Computed values

TiNb3B8 (P6/mmm) was studied in DFT-r2SCAN, where its calculated band gap Eg equals 0.00 eV. Rh5Ta (P-62m, hexagonal) was studied in DFT-HSE06, where its calculated band gap Eg equals 0.00 eV. MgCr2O9P2 (Pnma, orthorhombic) was studied in DFT-HSE06, where its calculated band gap Eg equals 3.98 eV. ZnNiTe3O8 (C2) was studied in DFT-HSE06, where its calculated band gap Eg equals 4.34 eV. Within HSEsol+SOC, AlIn3N2P2 (Cm, monoclinic) is found to have a calculated band gap Eg of 0.26 eV. Within GW (G0W0 from r²SCAN), ZnO (P63mc, hexagonal) (+1% biaxial strain in the (11-20) plane) is found to have a calculated band gap Eg of 2.17 eV. As measured, unstrained ZnO (hexagonal) has a band gap of 3.2 eV (300 K, direct). GaAlAu2Ba (Pmm2, orthorhombic) was studied in SOGGA11, where its calculated band gap Eg equals 0.00 eV. Within DFT-r2SCAN, a (10-10) film of Pd4Cu3Ga2 (about 7 Å thick (on the ordered crystal's own axes), with Mn for the outermost Cu) is found to have a calculated band gap Eg of 0.00 eV. InTlP2Se6 (P-1, triclinic) was studied in DFT-HSE06 (remark: it relaxed far from the starting structure), where its calculated band gap Eg equals 2.39 eV. SnSTe (Cm, monoclinic) was studied in DFT-HSE06, where its calculated band gap Eg equals 0.00 eV. Within DFT-HSE06, AlIrRuZr(110) surface (F-43m, cubic) (6.6 Å film) is found to have a calculated band gap Eg of 0.00 eV. Within HISS, FeGeOS (P212121, orthorhombic) is found to have a calculated band gap Eg of 0.00 eV. PtPdCo2 (P4/mmm, tetragonal) was studied in optB86b-vdW, where its calculated band gap Eg equals 0.00 eV. Within r²SCAN+U, rutile VO2 is found to have a calculated band gap Eg of 0.51 eV. Experimentally, VO2 (monoclinic, P21/c) has a band gap of 0.7 eV (low-temperature semiconducting phase). PdCoYGe2 (I-4m2, tetragonal) was studied in DFT-HSE06, where its calculated band gap Eg equals 0.00 eV. V5Ni (P2/m) (+0.5% biaxial strain in the (001) plane) was studied in PBEsol+DMFT, where its calculated band gap Eg equals 0.00 eV. SnAuBaTe3 (P21/m, monoclinic) was studied in DFT-HSE06, where its calculated band gap Eg equals 0.00 eV. Within DFT-HSE06, ULiCs2Cl6 (Fm-3m, cubic) is found to have a calculated band gap Eg of 3.14 eV. TaSrF7 (P21/m, monoclinic) was studied in DD-RSH-CAM with spin-orbit coupling, where its calculated band gap Eg equals 11.70 eV. Within DFT-HSE06, AlMg2CuTe4 (I-42m, tetragonal) is found to have a calculated band gap Eg of 2.54 eV. Al2CoRh (P4/mmm, tetragonal) (P4/mmm order with 33% unlike pairs) was studied in DFT-r2SCAN, where its calculated band gap Eg equals 0.00 eV. Within DFT-HSE06, TlNaK2Br4 (P2/m, monoclinic) is found to have a calculated band gap Eg of 4.40 eV. Within DFT-HSE06, Er2SrS4 (Pnma, orthorhombic) (remark: 4f levels left out) is found to have a calculated band gap Eg of 2.72 eV. When Er2SrS4 (Pnma) is measured, the band gap is 3.54 eV (orthorhombic). GaInO3 (Cmc21, orthorhombic) was studied in r²SCAN+D3(BJ), where its calculated band gap Eg equals 2.15 eV. In the lab, GaInO3 (β-Ga2O3 type, C2/m) shows a band gap of 3.3 eV (approximate).